Calculated properties

Within DFT-r2SCAN, As2Ni7V (I4/mmm) is found to have a net magnetic moment μ of 0.00 μB/atom. Within DFT-r2SCAN, BiO6TeTi (P-31c) is found to have an electric field gradient Vzz at Bi of -5.23 ×10²¹ V/m², a (Vxx − Vyy)/Vzz at the Bi site of 0.00, a size of the Bi NMR quadrupolar coupling CQ of 53.3 MHz, a highest Bi NQR frequency of 8.89 MHz, an electric field gradient Vzz at Ti of 1.15 ×10²¹ V/m² and a (Vxx − Vyy)/Vzz at the Ti site of 0.00. CaF6Zr (Cmme) was studied in DFT-HSE06, where its optical permittivity ε_opt equals 2.32, its n equals 1.52, its birefringence Δn equals 0.005, its below-gap reflectance equals 0.043 and its αe equals 7.48 Å³ per formula unit. Pb2CdO2I2 (C2/m) was studied in DFT-HSE06, where its calculated min. direct gap equals 3.244 eV. As2GeLa4Te (P2/m) was studied in r²SCAN+rVV10, where its mean energy of the filled germanium 4p states measured from the Fermi level equals -0.81 eV, its arsenic 4s occupation number per atom equals 1.5, its mean energy of the filled arsenic 4s states measured from the Fermi level equals -9.96 eV, its arsenic 4p occupation number per atom equals 3.8, its mean energy of the filled arsenic 4p states measured from the Fermi level equals -1.99 eV and its tellurium 5s occupation number per atom equals 1.6. Within DFT-r2SCAN, La3Pd2Sn2 (Pbcm) is found to have a PDOS(EF) of lanthanum 5d orbitals per eV per atom of La of 0.65, a PDOS(EF) of lanthanum 4f orbitals per eV per atom of La of 0.064, a PDOS(EF) of palladium 4d orbitals per eV per atom of Pd of 0.13, a PDOS(EF) of tin 5s orbitals per eV per atom of Sn of 0.012 and a PDOS(EF) of tin 5p orbitals per eV per atom of Sn of 0.25. Cs2Pd2PtSe4 (Fmmm) (-1.5% biaxial strain in the (010) plane) was studied in DFT-PBEsol (remark: without LO-TO splitting), where its highest-frequency Γ mode without LO–TO splitting equals 253 cm⁻¹. AgCs2F4 (Cmce) was studied in DFT-r2SCAN, where its root-mean-square displacement of cesium atoms along a at 298 K equals 0.127 Å, its r.m.s. amplitude of vibration of cesium parallel to the b axis at 298 K equals 0.153 Å, its root-mean-square displacement of cesium along the c axis at 298 K equals 0.153 Å, its root-mean-square displacement of silver atoms along a at 298 K equals 0.116 Å, its r.m.s. amplitude of vibration of silver parallel to the b axis at 298 K equals 0.108 Å and its root-mean-square displacement of silver along the c axis at 298 K equals 0.108 Å. Within DFT-r2SCAN, BCuSSe (I212121) is found to have a vibrational frequency with the highest IR intensity of 528 cm⁻¹, an infrared intensity IIR of the strongest IR-active phonon of 410 km/mol, a summed IR intensity ΣI_IR of 1126 km/mol and a wavenumber of the highest-lying longitudinal polar phonon of 654 cm⁻¹. AuSc3Si3 (Pnma) was studied in DFT-r2SCAN, where its average volume per atom equals 17.7 Å³/atom. AlGa8Zn5 (I-4) was studied in DFT-r2SCAN, where its absorptive part of the interband relative permittivity at 3 eV equals 13 and its absorptive part of the interband relative permittivity at 5 eV equals 2.4. CaNi4O8 (R-3m) was studied in r²SCAN+U, where its band gap pressure coefficient equals -14.0 meV/GPa, its calculated band gap volume deformation potential equals 1.39 eV, its calculated direct-gap volume deformation potential aV equals 1.39 eV, its fractional change in magnetic moment per fractional change in volume equals -0.13 and its bulk modulus B equals 99.0 GPa.